Task: estimate the HSE06 + SOC result for hole transport in ordered BeTe₀.₅Se₀.₅ (space group No. 122).
Answer: thermoelectric power (TEP) at 900 K with doping of 1e+18 per cubic centimetre 636 μV K⁻¹, thermoelectric power (TEP) at 900 K with doping of 1e+19 per cubic centimetre 439 μV K⁻¹, thermoelectric power (TEP) at 900 K with doping of 1e+20 per cubic centimetre 250 μV K⁻¹ and thermoelectric power (TEP) at 900 K with doping of 1e+21 per cubic centimetre 102 μV K⁻¹

Q: What does r2SCAN + SOC give for hole transport in CaHI (calcium hydride iodide) (space group No. 129)?
A: The thermoelectric power (TEP) at 900 K with doping of 1e+18 per cubic centimetre is 666 μV K⁻¹, the thermoelectric power (TEP) at 900 K with doping of 1e+19 per cubic centimetre is 468 μV K⁻¹, the thermoelectric power (TEP) at 900 K with doping of 1e+20 per cubic centimetre is 278 μV K⁻¹ and the thermoelectric power (TEP) at 900 K with doping of 1e+21 per cubic centimetre is 135 μV K⁻¹.

Q: What does r2SCAN + SOC give for holes in CaMg5Bi4 (space group P-3m1) (remark: The undoped crystal's own electrons and holes change the coefficient by 10 μV/K or more up to 10¹⁹ per cm³ at 300 K, up to 10²⁰ at 600 K and up to 10²⁰ at 900 K, and the second set's often at heavier doping and lower temperature too. Those values, of which some even have their sign reversed, hang on the gap, and on giving electrons and holes the same relaxation time. r2SCAN usually makes a gap too narrow. HSE06 gives these bands no gap)?
A: The thermoelectric power (TEP) at 900 K with doping of 1e+18 per cubic centimetre is -77 μV K⁻¹.

Q: What does HSE06 + SOC give for electrons in BaTiN2 (space group P4/nmm)?
A: The thermoelectric power (TEP) at 900 K with doping of 1e+18 per cubic centimetre is -559 μV K⁻¹, the thermoelectric power (TEP) at 900 K with doping of 1e+19 per cubic centimetre is -361 μV K⁻¹ and the thermoelectric power (TEP) at 900 K with doping of 1e+20 per cubic centimetre is -165 μV K⁻¹.